First-principles data

| Crystal | Space group | Theory | Total spin moment [μB/formula unit] |
|---|---|---|---|
| ScIrS3 | R-3 | DFT-r2SCAN | 0.00 |
| As2O3 | R3m | HSE06+D3 | 0.00 |